DFT results

According to r2SCAN+rVV10, ceria (CeO2) in Fm-3m has a volume of the unit cell (12 atoms) of 159.4 Å³.
At the DFT-r2SCAN level, Ag₂AuSn₅P₆ (silver gold tin phosphide) in #121 shows a unit cell volume (56 atoms) of 1295 Å³ and a volume per atom of 23.12 Å³.
At the MACE-MPA-0 (machine-learned potential) level, the Ta-Fe-Rh-Zn compound TaFeRhZn in #216 shows a volume of the unit cell (Z = 4) of 224.7 Å³.
At the DFT-PBEsol level, antifluorite Rh₂P shows a unit cell volume of 164.8 Å³, a number of atoms in the cell of 12 and a volume per atom of 13.73 Å³.
At the DFT-r2SCAN level, the Ti-Mo-Ga compound TiMo₂Ga in #131 shows a conventional cell volume (Z = 2) of 122.2 Å³.
According to MACE-MPA-0 (machine-learned potential), the Ru-Ni-Al compound RuNi₆Al in #123 has a conventional cell volume of 92.30 Å³, a number of formula units Z of 1 and a volume per atom of 11.54 Å³.
At the DFT-PBEsol level, Li2PdAl in F-43m shows a unit cell volume (16 atoms) of 219.8 Å³ and a volume per atom of 13.74 Å³.
At the DFT-r2SCAN level, Cd₅SeTe₄ in #119 shows a unit cell volume (20 atoms) of 677.9 Å³.
At the DFT-PBEsol level, Pd2Pt3Ga in P63/mcm shows a unit cell volume (12 atoms) of 176.0 Å³ and a volume per atom of 14.67 Å³.
According to revTPSS, KCdIrH6 in F-43m has a conventional cell volume of 379.4 Å³ and a number of atoms in the cell of 36.
According to revPBE, VNbO4 in Cmmm has a volume of the conventional unit cell (12 atoms) of 136.1 Å³.
According to SevenNet-0 (machine-learned potential), W2CoNi4Cu in P4/mmm has a volume of the conventional unit cell of 97.12 Å³, a number of formula units Z of 1 and a volume per atom of 12.14 Å³.
At the r2SCAN+rVV10 level, CaY2Te4 in Pnma shows a unit-cell volume of 1034 Å³ and a number of atoms in the cell of 28.
At the AM05 level, EuTiO₃ (europium titanium oxide) in #221 shows a unit cell volume (5 atoms) of 58.45 Å³.
At the DFT-HSE06 level, γ-KNO₃ shows a unit cell volume (hexagonal axes, 15 atoms) of 242.4 Å³ and a volume per atom of 16.16 Å³.
According to DFT-PBE, anatase-type ZrO2 in I41/amd has a unit cell volume (Z = 4) of 176.7 Å³.
At the r2SCAN+U level, K₃Cr₄F₁₂ (potassium chromium fluoride) in #148 shows a conventional cell volume (hexagonal axes) of 819.7 Å³ and a number of atoms in the cell of 57.
According to DFT-PBE, Ni3GeTe2 in P63/mmc has a unit-cell volume (12 atoms) of 230.5 Å³.
At the DFT-r2SCAN level, TaMo₂CrN₂ (tantalum molybdenum chromium nitride) in #99 shows a volume of the unit cell of 71.30 Å³ and a number of atoms in the cell of 6.
At the DFT-r2SCAN level, BaCu₃SbO₅ in #13 shows a volume of the conventional unit cell of 1163 Å³ and a number of formula units Z of 8.
At the PET-OMAD-S (machine-learned potential) level, rutile-type SiO₂ shows a unit cell volume of 47.17 Å³ and a number of formula units Z of 2.
At the PET-MAD-S 1.6 (machine-learned potential) level, RuWC₂ (ruthenium tungsten carbide) in #156 shows a unit-cell volume (4 atoms) of 49.08 Å³.
According to r2SCAN+D3, Zn₂Mo₃O₈ (zinc molybdenum oxide) in #186 has a unit-cell volume (26 atoms) of 282.9 Å³.
At the r2SCAN+rVV10 level, Rb2PbSn2S4 in C2/m shows a unit cell volume of 526.9 Å³, a number of atoms in the cell of 18 and a volume per atom of 29.27 Å³.